First-principles data

Formula	Symmetry	Case	Method	Result	observed
Mg8AgZn2	C2/m	(100) surface, ending in half a plane of Mg over Mg and Ag and, on the other side, ending in half a plane of Mg over Mg and MgZn	r2SCAN	mean surface excess energy per unit area 0.78 J/m2; azimuthally averaged mean surface stress (tensile > 0) 0.9 N/m	-
Ba7Al13	P-3m1	(10-10) surface, ending in Ba3Al over 2 Al and, on the other side, ending in 2 Al over Ba2Al3, 2 Al and Ba2Al3	r2SCAN	mean surface excess energy per unit area 0.68 J/m2; azimuthally averaged mean surface stress (tensile > 0) 0.5 N/m	-
kesterite Cu2ZnSnSe4	I-4	(101) surface, ending in half a plane of Cu over Se and Zn and, on the other side, ending in half a plane of Cu over Se and Cu	r2SCAN	mean surface excess energy per unit area 0.46 J/m2; azimuthally averaged mean surface stress (tensile > 0) -0.2 N/m	-
La3Pd5Si(0 1 1) slab	Imma	La termination above 2 Pd and, on the other side, LaSi termination above LaPd2	r2SCAN	mean surface excess energy per unit area 1.24 J/m2; azimuthally averaged mean surface stress (tensile > 0) 1.4 N/m	-
In7S10	R32	(11-20) surface, ending in 2 S over 2 In and, on the other side, ending in S over 2 S	r2SCAN+rVV10	mean surface excess energy per unit area 0.35 J/m2; azimuthally averaged mean surface stress (tensile > 0) 0.2 N/m	-
ordered W0.5Mo0.5(1 1 0) slab	Cmmm	Mo termination above W and, on the other side, W termination above Mo	r2SCAN	mean surface excess energy per unit area 3.44 J/m2; azimuthally averaged mean surface stress (tensile > 0) 3.1 N/m	-
alpha-Si3N4(11-20) slab	-	a half-occupied layer of N termination above Si	r2SCAN	mean surface excess energy per unit area 2.67 J/m2; E − E_VBM of occupied surface states 1.51 eV; lowest empty surface level below the bottom of the conduction band 2.68 eV; azimuthally averaged mean surface stress (tensile > 0) 1.2 N/m	Si3N4 (phase not stated): mean surface energy 1.8 J/m² (powder, clean, not oxidised)
A15 Zr3Sn(1 0 0) slab	Pm-3n	Zr2Sn termination above Zr and, on the other side, Zr termination above Zr2Sn	r2SCAN	mean surface excess energy per unit area 1.58 J/m2; azimuthally averaged mean surface stress (tensile > 0) 1.7 N/m	-
AgGaTeSe(1 1 0) slab	Cc	Ag termination above Te and, on the other side, Te termination above Ga	r2SCAN+rVV10	mean surface excess energy per unit area 0.44 J/m2; azimuthally averaged mean surface stress (tensile > 0) 0.4 N/m	-
La3NiSi3(1 0 1) slab	Imm2	La termination above Ni and, on the other side, Si termination above La, Si, La and Si	r2SCAN	mean surface excess energy per unit area 1.16 J/m2; azimuthally averaged mean surface stress (tensile > 0) 0.8 N/m	-
YScNi2Al(0 0 1) slab	Imm2	Y termination above Ni2Al and, on the other side, Sc termination above Ni2Al	r2SCAN	mean surface excess energy per unit area 1.38 J/m2; azimuthally averaged mean surface stress (tensile > 0) 2.7 N/m	-
Sc4PdAgZn2(10-11) slab	R-3m	Ag termination above Sc and, on the other side, Sc termination above Zn, Sc and Pd	r2SCAN	mean surface excess energy per unit area 1.55 J/m2; azimuthally averaged mean surface stress (tensile > 0) 1.1 N/m	-
GdPdZn(10-10) slab	P-62m	Zn termination above Pd and, on the other side, GdPdZn termination above Zn	r2SCAN	mean surface excess energy per unit area 1.26 J/m2; azimuthally averaged mean surface stress (tensile > 0) 0.4 N/m	-
Ba3ZrRuO7(1 0 1) slab	I4mm	a half-occupied layer of Ba termination above O, Ba and O	r2SCAN	mean surface excess energy per unit area 0.97 J/m2; azimuthally averaged mean surface stress (tensile > 0) 1.7 N/m	-
HgInAsSe(10-11) slab	R3m	a half-occupied layer of Se termination above In and, on the other side, a half-occupied layer of Se termination above Hg	r2SCAN+rVV10	mean surface excess energy per unit area 0.70 J/m2; azimuthally averaged mean surface stress (tensile > 0) 0.8 N/m	-
La2MgPt2Zn3(0 0 1) slab	Cm	Zn termination above LaPt and, on the other side, Mg termination above LaPt	r2SCAN	mean surface excess energy per unit area 1.02 J/m2; azimuthally averaged mean surface stress (tensile > 0) 0.9 N/m	-
Nb6Zn7(0001) slab	R-3m	Nb termination above Zn and, on the other side, 3 Zn termination above Nb	r2SCAN	mean surface excess energy per unit area 2.12 J/m2; azimuthally averaged mean surface stress (tensile > 0) 1.9 N/m	-
Yb8Si11(0 1 3) slab	Imm2	Yb termination above Yb and Si and, on the other side, Si termination above Yb and Si	r2SCAN	mean surface excess energy per unit area 1.24 J/m2; azimuthally averaged mean surface stress (tensile > 0) 0.4 N/m	-
Sc2MnRh5B2(2 1 0) slab	P4/mbm	ScRh2 (out of Sc2MnRh3) termination above Sc and, on the other side, ScMnRh (out of Sc2MnRh3) termination above Sc	r2SCAN	mean surface excess energy per unit area 2.26 J/m2; azimuthally averaged mean surface stress (tensile > 0) 1.5 N/m	-
Mg2B	R3m	(10-11) surface, ending in B over Mg and, on the other side, ending in Mg over Mg and Mg	r2SCAN	mean surface excess energy per unit area 1.11 J/m2; azimuthally averaged mean surface stress (tensile > 0) 0.8 N/m	-
Co3AsO8	C2/m	(11-1) surface, ending in 2 O over 2 Co and, on the other side, ending in CoAsO4 over 2 O	r2SCAN+U	mean surface excess energy per unit area 1.08 J/m2; E − E_VBM of occupied surface states 0.19 eV; lowest empty surface level below the bottom of the conduction band 0.74 eV; azimuthally averaged mean surface stress (tensile > 0) 0.6 N/m	-
VTc	Pm-3m	(111) surface, ending in Tc over V and, on the other side, ending in V over Tc	r2SCAN	mean surface excess energy per unit area 3.48 J/m2; azimuthally averaged mean surface stress (tensile > 0) 2.5 N/m	-
SrVOSe2(2 0 1) slab	C2/m	Se termination above V and, on the other side, Se termination above SrO	r2SCAN	mean surface excess energy per unit area 0.70 J/m2; azimuthally averaged mean surface stress (tensile > 0) 0.5 N/m	-
CuInTiS4(0 1 1) slab	Imma	In termination above Cu and, on the other side, Cu termination above 4 S	r2SCAN	mean surface excess energy per unit area 0.55 J/m2; azimuthally averaged mean surface stress (tensile > 0) 0.3 N/m	-
ScRh3Si7(11-23) slab	R-3c	Si termination above Sc and, on the other side, Si termination above 2 Si	r2SCAN	mean surface excess energy per unit area 1.49 J/m2; azimuthally averaged mean surface stress (tensile > 0) 1.9 N/m	-
Sc5Ag4In(1 0 0) slab	P4/mmm	5 Sc termination above Ag4In and, on the other side, Ag4In termination above 5 Sc	r2SCAN	mean surface excess energy per unit area 1.44 J/m2; azimuthally averaged mean surface stress (tensile > 0) 1.1 N/m	-
Cd2Sn2SbP3	C2	(20-1) surface, ending in half a plane of P over Sn and, on the other side, ending in half a plane of P over Cd	r2SCAN+rVV10	mean surface excess energy per unit area 0.79 J/m2; E − E_VBM of occupied surface states 0.17 eV; azimuthally averaged mean surface stress (tensile > 0) 0.2 N/m	-
LaNi3Al9(10-11) slab	R32	Al termination above Ni, Al and Al and, on the other side, La termination above NiAl	r2SCAN	mean surface excess energy per unit area 1.56 J/m2; azimuthally averaged mean surface stress (tensile > 0) 1.5 N/m	-
Ag2CuAsO4(0 1 0) slab	P1	AgO termination above O and, on the other side, Ag termination above CuO	r2SCAN	mean surface excess energy per unit area 0.61 J/m2; azimuthally averaged mean surface stress (tensile > 0) -0.8 N/m	-
Cr3Si	Pm-3n	(110) surface, ending in Si over Cr and, on the other side, ending in Cr over Cr and Cr	r2SCAN	mean surface excess energy per unit area 2.57 J/m2; azimuthally averaged mean surface stress (tensile > 0) -1.8 N/m	-
SrCa2LaAu4	R-3m	(0001) surface, ending in half a plane of Au over Sr and, on the other side, ending in half a plane of Au over Ca	r2SCAN	mean surface excess energy per unit area 0.70 J/m2; azimuthally averaged mean surface stress (tensile > 0) 0.9 N/m	-
ZrCo4Zn(1 0 0) slab	F-43m	2 Co termination above Zr and, on the other side, Zn termination above 2 Co	r2SCAN	mean surface excess energy per unit area 2.26 J/m2; azimuthally averaged mean surface stress (tensile > 0) 2.7 N/m	-